With r²SCAN+rVV10, we obtain for orthorhombic Be(N3)Cl (Pnma) a unit cell volume of 300.8 Å³ and a number of formula units Z of 4. With DFT (PBEsol), we obtain for tetragonal WNi3Cu2 (P4/mmm) a unit cell volume of 69.33 Å³ and a number of formula units Z of 1. With DFT-LDA, we obtain for ScAlN2 (P2/m) a unit cell volume (12 atoms) of 114.5 Å³. Calculations on trigonal Ge2As2Te5 (P-3m1) with DFT-LDA yield a unit cell volume of 231.6 Å³ and a number of atoms in the cell of 9. Calculations on cubic InGaSb2 (F-43m) with PBEsol+D3 yield a unit cell volume of 2019 Å³, a number of formula units Z of 16 and a volume per atom of 31.54 Å³. With DFT (PBE), we obtain for tetragonal titanium dioxide (TiO2) (P4_2/nmc) a unit cell volume of 60.72 Å³ and a number of formula units Z of 2. With HISS, we obtain for Ti2CSi MAX phase a unit cell volume (Z = 2) of 100.0 Å³. Calculations on hexagonal Mg2In2O5 (P6_3/mmc) with DFT (PBE) yield a unit cell volume of 241.0 Å³ and a number of atoms in the cell of 18. Calculations on tetragonal CaSnS2 (P4/mmm) with B3LYP yield a unit cell volume (Z = 1) of 100.3 Å³. With DFT (PBEsol), we obtain for monoclinic CeIrCoSi2 (C2) a unit cell volume (Z = 6) of 469.9 Å³. With AM05, we obtain for VRh (P4/mmm) a unit cell volume of 26.45 Å³, a number of formula units Z of 1 and a volume per atom of 13.23 Å³. With DFT (PBEsol), we obtain for tetragonal LaPt3Ge (P4mm) a unit cell volume (Z = 1) of 94.41 Å³ and a volume per atom of 18.88 Å³. Calculations on monoclinic Ca4MgCdP2As2 (Cm) with hybrid DFT (HSE06) yield a unit cell volume of 494.4 Å³, a number of formula units Z of 2 and a volume per atom of 24.72 Å³. Calculations on orthorhombic NbNi2 (Cmcm) with DFT (r2SCAN) yield a unit cell volume (12 atoms) of 155.7 Å³. Calculations on Nb2N (P42/mnm) with PET-OMAD-S (machine-learned potential) yield a unit cell volume (Z = 2) of 80.64 Å³ and a volume per atom of 13.44 Å³. Calculations on MnCu2B4 (Immm) with DFT (PBEsol) yield a unit cell volume (14 atoms) of 114.9 Å³.